DFT results

BaCu2In5 (space group Immm) was studied in DFT (r2SCAN), where its states at the Fermi level per eV per atom of its element (Ba 5d) equals 0.39, its states at the Fermi level per eV per atom of its element (Cu 3d) equals 0.090, its states at the Fermi level per eV per atom of its element (In 5s) equals 0.085 and its states at the Fermi level per eV per atom of its element (In 5p) equals 0.28.
Sc3MgRu2 (space group P4/mmm) was studied in DFT (r2SCAN), where its states at the Fermi level per eV per atom of its element (Sc 3d) equals 0.57 and its states at the Fermi level per eV per atom of its element (Ru 4d) equals 0.27.